First-principles data

Ba3Pd4Bi2Sb2 in P-3m1 by r²SCAN+rVV10 => main component Vzz of the EFG tensor at Bi -9.59 ×10²¹ V/m², asymmetry parameter of the electric field gradient at Bi 0.00, size of the Bi NMR quadrupolar coupling CQ 97.9 MHz, highest Bi NQR frequency 16.3 MHz, main component Vzz of the EFG tensor at Sb -15.5 ×10²¹ V/m², asymmetry parameter of the electric field gradient at Sb 0.00